Compound; Space group; System; Theory; Remark; Result
Ca4P6N12S; I-43m; -; DFT-r2SCAN; -; highest polar longitudinal frequency 1212 cm-1
ScPd3(100) [Pm-3m]/Nb2C(011) [Pnma] stack; -; -; r2SCAN+rVV10; -; "work of separation 3.32 J/m²; shortest distance across 2.13 Å; contact potential 0.85 eV"
Hf3CoIrCuAl3; P-6; -; DFT-r2SCAN; -; "field gradient's asymmetry (Hf) 0.08; field gradient Vzz (Co) 8.72 ×10²¹ V/m²; field gradient's asymmetry (Co) 0.00"
(10-12) trigonal BiGeTe3 surface; P-31m; Te termination above BiGe, Te, Te and Te; r2SCAN+rVV10; -; tensile surface stress averaged over directions 0.3 N/m
tetragonal Au4MgSr2Zn3; P-4m2; -; DFT-r2SCAN; -; "shear modulus 14.8 GPa; Young's modulus 41.4 GPa; Poisson ratio 0.40; density 9.00 g/cm³; hydrostatic bulk modulus 66.7 GPa; universal anisotropy index 1.4"
Ag2TeS3; Cc; -; DFT-r2SCAN; signs depend on the cell's orientation; "piezoelectric strain coefficient (d11) -0.7 pC/N; piezoelectric strain coefficient (d12) 5.0 pC/N; piezoelectric strain coefficient (d13) -17.1 pC/N; piezoelectric strain coefficient (d15) 46.9 pC/N; piezoelectric strain coefficient (d24) 15.2 pC/N; piezoelectric strain coefficient (d26) 1.5 pC/N"
hexagonal In3Zr4; P6/mmm; -; DFT-r2SCAN; -; bulk modulus 105 GPa
NbAuAl; P63/mmc; -; DFT-r2SCAN; -; "shear modulus 76.0 GPa; Young's modulus 198 GPa; Poisson ratio 0.30; density 10.5 g/cm³; hydrostatic bulk modulus 163 GPa; universal anisotropy index 0.04"
tetragonal GeLa2Pd3Si4; P-4m2; -; DFT-r2SCAN; -; "electrons per atom (filled shells, La 5d) 2.3; band centre from the Fermi level (filled shells, La 5d) -2.80 eV; electrons per atom (filled shells, La 4f) 0.2; band centre from the Fermi level (filled shells, La 4f) -2.05 eV; electrons per atom (filled shells, Pd 4d) 9.2; band centre from the Fermi level (filled shells, Pd 4d) -4.13 eV"
Si; Fd-3m; V migration by the interstitial mechanism, diamond-cubic, charge +2, unpaired electrons: 3; DFT-r2SCAN; -; migration barrier (in all three dimensions) 1.59 eV
RbInNpCl6; P42nm; -; r2SCAN+U; -; "energy above hull 145 meV/atom; density 3.19 g/cm³"
cubic Co3IrN; Pm-3m; -; optB88-vdW; -; net moment 0.90 μB/atom
monoclinic Ag2CeCs2Te4; C2/m; -; r2SCAN+rVV10; -; mean electron mass 28.00 m_e
PbZrO3; Amm2; (100) surface, ending in half a plane of PbO over ZrO2, from the bulk band edges; DFT-HSE06; -; surface electron affinity 2.56 eV
monoclinic Ba2Bi2O5; P21/c; free carriers (electrons); r2SCAN+SOC; -; "Seebeck coefficient at 300 K (doping 1e+18 per cm³) -434 μV/K; Seebeck coefficient at 300 K (doping 1e+19 per cm³) -242 μV/K; Seebeck coefficient at 300 K (doping 1e+20 per cm³) -87 μV/K; Seebeck coefficient at 300 K (doping 1e+21 per cm³) -21 μV/K"
tetragonal AgCuGa2Se4; I-4; -; DFT-r2SCAN; -; "band gap's slope at 300 K (by thermal expansion) -0.07 meV/K; band gap's zero point shift (by thermal expansion) -17 meV; band gap's shift at 300 K (by thermal expansion) -28 meV"